Computed values

Crystal, Symmetry, Method, Longitudinal sound speed of a polycrystal [km/s], Shear sound speed of a polycrystal [km/s], Debye temperature from the elastic constants [K]
MgZn2Te3, Imm2, "r²SCAN+rVV10, from the elastic constants", 3.83, 1.99, 211
BaBe2N2, I4/mcm, "r²SCAN, from the elastic constants", 6.47, 3.75, 500